DFT results

| Crystal | Symmetry | Method | Energy above hull [meV/atom] | Cohesive energy [eV/atom] | States at Fermi level [per eV per atom] | Unenhanced Sommerfeld coefficient [mJ/(mol K²)] | Density [g/cm³] |
|---|---|---|---|---|---|---|---|
| RhCuZn4 | Cmcm | DFT-r2SCAN | 59 | 2.77 | 0.36 | 5.04 | 8.95 |